Laboratory data

## LiCaAlF6 (P-31c, Z = 2, single crystal)
Lab-measured results
unit cell volume: 208.9 Å³, or 11.61 Å³ per atom